First-principles data

B on the Al site in HoAl₃(BO₃)₄ (R32, no. 155) was studied in r2SCAN with HSE06 band edges (remark: further charges may be stable), where its no-phonon line energy for hole trapping by the defect in charge state -2 equals 5.56 eV, its E_rel (h⁺ capture at q = -2) equals 2.42 eV, its photoluminescence peak energy for radiative recombination of a valence-band hole with the defect in charge state -2 equals 3.14 eV and its emission bandwidth at 300 K for hole capture by a center of charge -2 equals 1.15 eV. Ca₃Pt₆SiB₂ (R3̄m, no. 166) was studied in r²SCAN, where its L* value equals 77, its CIELAB red-green coordinate a* equals 5, its CIE b* equals 6 and its metric chroma C*ab equals 8. The 121Sb Mössbauer parameters of ZrTaGe₂Sb₂ (P4mm, no. 99) was studied in r²SCAN, where its site-averaged isomer shift δIS (rel. to InSb) equals 0.64 mm/s. ScZrRuIn (P4mm, no. 99) was studied in r²SCAN, where its formation enthalpy equals -0.59 eV/atom. Within r2SCAN+rVV10, BiTi₈O₇(010) (Cmmm) grown on BaAgP(112̄0) (P6₃/mmc), coincidence cell 2 (remark: this method failed a lab check: work of separation) is found to have a W_sep of 1.18 J/m². Co2HfAl (Fm-3m) was studied in r²SCAN, where its magnitude of the Co spin magnetic moment with spin-orbit coupling equals 1.17 μB. An Al atom occupying a C lattice site in Cs₂PtC₂ (P3̄m1, no. 164) was studied in r2SCAN with HSE06 band edges, where its no. of unpaired electrons for defect charge +1 equals 0.00, its no. of unpaired electrons for defect charge 0 equals 1 and its no. of unpaired electrons for defect charge -1 equals 0.00. Within r²SCAN, Rb2In2B2P4O16(OH)2 (P-1) is found to have an effective electron mass at 19° to the [11̄1] direction of 0.51 m0, an effective electron mass at 29° to the [111̄] direction of 0.62 m0 and an effective electron mass at 15° to the [011] direction of 0.77 m0. BiRhIrO₆ (P4₂nm, no. 102) was studied in r²SCAN, where its ħω_p equals 1.59 eV, its RMS Fermi velocity equals 1.81 ×10⁵ m/s, its product of electrical resistivity ρ and carrier mean free path λ equals 45.3 ×10⁻¹⁶ Ω m², its lowest free-carrier plasma energy equals 1.03 eV, its largest principal value of ωp equals 1.81 eV and its ρλ along the most favorable axis equals 36.6 ×10⁻¹⁶ Ω m². Within r2SCAN+rVV10, AuSeO₃ (P1̄, no. 2) is found to have an average electron effective mass of 2.60 m0. Within HSE, Y₂(CN₂)NCl (Cmmm, no. 65) is found to have a theoretical minimum direct band gap of 3.74 eV and a bandgap calculated with spin–orbit coupling (SOC) of 2.99 eV. Nb₆AlSb (Pm3̄, no. 200) was studied in GGA-PBEsol, where its formation enthalpy equals -0.25 eV/atom. Within HSE, Nd₂Ti₃O₈Cl₂ (Pbcn, no. 60) (remark: 4f levels left out) is found to have a theoretical bandgap energy of 4.66 eV. MgNb3Fe8 (R3m) was studied in r²SCAN, where its density of electronic states at εF equals 0.82 per eV per atom. ordered Hg₀.₅Cd₀.₅Cl (R3̄m, no. 166) was studied in HSE, where its theoretical minimum direct band gap equals 2.92 eV, its bandgap calculated with spin–orbit coupling (SOC) equals 1.74 eV and its theoretical lowest direct bandgap including spin-orbit interaction equals 2.85 eV. Within GGA-PBEsol, ScInZr₂C₄ (Cmmm, no. 65) (remark: without LO-TO splitting) is found to have a highest optical phonon frequency at Γ of 625 1/cm.